PBEsol gives AuYGe [P6_3mc] a cell volume V of 121.7 Å³ and a number of atoms in the cell of 6.